Ca3Ga2P4 (C2/c, #15), P_{i} center | r2SCAN with HSE06 band edges (remark: further charges may be stable) | transition level above valence band (+1/-1): 0.47 eV | transition level below conduction band (+1/-1): 1.22 eV
Cu2GaAlSe4 (I-42m), Cu vacancy | r2SCAN with HSE06 band edges | transition level above valence band (0/-1): 0.08 eV | transition level below conduction band (0/-1): 1.29 eV
CdSbS2Cl (Pnma, #62), Cl_{S} center, Wyckoff position 4c at (0.24, 0.25, 0.33) | hybrid DFT (HSE06) | transition level above valence band (+1/-1): 2.06 eV | transition level below conduction band (+1/-1): 0.35 eV
Hf3SnO8 (P2, #3), Fe_{Hf} center, Wyckoff position 1c at (0.5, 0.5, 0) | hybrid DFT (HSE06) (remark: further charges may be stable) | transition level above valence band (+2/+1): 0.26 eV | transition level below conduction band (+2/+1): 5.25 eV | transition level above valence band (+1/0): 0.83 eV | transition level below conduction band (+1/0): 4.68 eV | transition level above valence band (0/-1): 0.92 eV | transition level below conduction band (0/-1): 4.59 eV